First-principles data

We ran hybrid DFT (HSE06) on smithsonite (ZnCO3) (R-3c) (temperature: 300) and found that its κ_ph at 300 K along the most thermally conductive direction, from the BTE at the HSE06 level is 4.33 W/mK, its isotropic average of κ_l at 300 K in the absence of isotopic disorder (HSE06 Boltzmann transport calculation) is 4.31 W/mK, its fractional four-phonon scattering rate Γ_4/Γ_tot of heat-carrying phonons at 300 K from the HSE06 Boltzmann transport equation (BTE) is 9.4 %, its MFP below which phonons contribute 50% of κ_lat at 300 K (HSE06, BTE) is 10.3 nm, its κ_L along a at 300 K (HSE06, BTE) is 4.19 W/mK and its κ_lat along the b axis at 300 K from the phonon Boltzmann equation in HSE06 is 4.19 W/mK. When ZnCO3 (R-3c) is measured, the thermal conductivity is 2.56 W/(m K) (smithsonite, 298 K). When BaMgPt2O6 (C2221) is calculated with hybrid DFT (HSE06), the κ_ph at 300 K along the most thermally conductive direction, from the BTE at the HSE06 level is 18.37 W/mK.